TM gives AuInSn (space group C2/m) (remark: doubtful: it includes the strain energy of another functional's geometry) a ΔHf of -0.11 eV/atom. DFT-PBEsol gives In2LiSbS2 (space group I-4m2) a ΔHf of -0.57 eV/atom. r2SCAN+U gives FeCa2O4 (space group I41/acd) a ΔHf of -2.53 eV/atom. PET-OMAD-S (machine-learned potential) predicts that MoW2Ta (space group Pm) has a ΔHf of -0.06 eV/atom. DFT-r2SCAN predicts that Sr2VO4F (space group P21/c) has a ΔHf of -3.27 eV/atom. r2SCAN+rVV10 gives Bi5LiNa4 (space group P4/mmm) a ΔHf of -0.39 eV/atom. DFT (LDA) gives L12 trinickel silicide a ΔHf of -0.55 eV/atom. When Ni3Si (Pm-3m) is measured, the formation enthalpy is -149 kJ/mol, or -0.386 eV/atom (298 K). DFT-HSE06 gives Ti4CrN4 (space group I4/m) (remark: doubtful) a ΔHf of -1.53 eV/atom. DFT-r2SCAN predicts that AgAu2PS4 (space group I-42m) has a ΔHf of -0.09 eV/atom. r2SCAN+rVV10 gives NbTe3 (space group Cmcm) a ΔHf of -0.43 eV/atom. PET-MAD-S 1.6 (machine-learned potential) gives Zr2ScN3 (space group P-3m1) a ΔHf of -2.09 eV/atom. DFT-r2SCAN gives Ni9Mg2P3 (space group C2/c) a ΔHf of -0.47 eV/atom. DFT-r2SCAN gives SnGaMg4 (space group P4/mmm) a ΔHf of -0.17 eV/atom. DFT-r2SCAN gives Re4Ca11O24 (space group I41) a ΔHf of -2.73 eV/atom. rMS-RPBEl gives La2Cs2SSe3 (space group P3m1) a ΔHf of -1.83 eV/atom. DFT-r2SCAN gives Ni2Y2O7 (space group Imma) a ΔHf of -2.23 eV/atom. DFT-r2SCAN predicts that Cu3RhTi8 (space group P4/mmm) has a ΔHf of -0.24 eV/atom. DFT-PBEsol gives MnYSb2 (space group P4/nmm) a ΔHf of -0.55 eV/atom. revTPSS predicts that Si2ON2 (space group Cmc21) has a ΔHf of -1.68 eV/atom. Measurements on Si2ON2 (Cmc21) find a formation enthalpy of -887.5 kJ/mol (sinoite, 298.15 K). DFT-r2SCAN predicts that SnHgFr (space group Cm) has a ΔHf of -0.25 eV/atom. DFT-r2SCAN predicts that PdLaGe (space group Pnma) has a ΔHf of -0.97 eV/atom. r2SCAN+U gives TiCoBi2O6 (space group Pm) a ΔHf of -1.91 eV/atom. MACE-MPA-0 (machine-learned potential) predicts that W3Al2V (space group P4/mmm) has a ΔHf of 0.09 eV/atom. DFT-r2SCAN predicts that HfSnF6 (space group Fm-3m) has a ΔHf of -3.38 eV/atom.